First-principles data

r2SCAN+rVV10 predicts that the Sb (0001)–monolayer HfSe2 interface has a unrelaxed work of separation of 0.248 J/m², a spacing of 3.396 Å, a work function of the contact of 4.337 eV and a change of vacuum level on adding the sheet of 0.614 eV. r2SCAN+rVV10 predicts that Ta3Sb4 (space group C2/m) has a volume of 22.1 Å³ per atom.